DFT results

ordered GaAs$_{0.75}$P$_{0.25}$ [P$\bar{4}$3m], As$_{\mathrm{Ga}}$ defect by r2SCAN with HSE06 band edges (remark: further charges may be stable) → ZPL (e⁻ capture at q = +1) 0.85 eV, relaxation energy E$_{rel}$ (electron capture, initial charge +1) 0.18 eV, average phonon energy ⟨ħω⟩ for electron trapping at a defect of charge +1 28 meV, lower limit on the Huang–Rhys factor for electron capture by a center of charge +1 6.4, classical barrier for nonradiative electron capture in the +1 charge state 0.63 eV, vertical emission energy for radiative electron capture by the +1 state 0.67 eV